Computed values

Formula & Symmetry & Case & Method & Remark & Result \\
\hline
tetragonal Hf$_4$CoPd & P4/mcc, #124 & - & r2SCAN & - & Co quadrupolar coupling constant C$_Q$ (absolute value) 4.77 MHz; highest pure quadrupole resonance frequency of cobalt 1.02 MHz; palladium electric field gradient (V$_{zz}$) -6.46 ×10²¹ V/m²; EFG asymmetry parameter η at the Pd site 0.00; Pd quadrupolar coupling constant C$_Q$ (absolute value) 103 MHz; highest pure quadrupole resonance frequency of palladium 30.9 MHz \\
hexagonal GdCuO$_2$ & P6$_3$/mmc, #194 & - & HSE06 & - & volume 16.1 Å³ per atom \\
monoclinic Cd$_5$ZnO$_6$ & C2/m, #12 & - & r²SCAN+SOC & The undoped crystal's own electrons and holes change the coefficient by 10 μV/K or more up to 10¹⁹ per cm³ at 300 K, up to 10²⁰ at 600 K and up to 10²⁰ at 900 K, and the second set's often at heavier doping and lower temperature too. Those values, of which some even have their sign reversed, hang on the gap, and on giving electrons and holes the same relaxation time. r2SCAN usually makes a gap too narrow. HSE06 gives these bands a gap of 1.02 eV & Seebeck coefficient at zero doping and T = 300 K -179 uV/K; Seebeck coefficient at zero doping and T = 600 K -81 uV/K; Seebeck coefficient at zero doping and T = 900 K -60 uV/K \\
hexagonal PtMo$_2$Se$_2$Te$_4$ & P$\bar{6}$m2, #187 & -1% biaxial strain in the (0001) plane & r²SCAN+rVV10 & - & D(E) averaged from about 0.2 eV below to about 0.2 eV above E$_F$ 0.359 states/eV per atom; ΔE vs. the undeformed cell 2.140 meV atom⁻¹; mean in-plane stress σ$_∥$ (positive = tensile) -1.317 GPa \\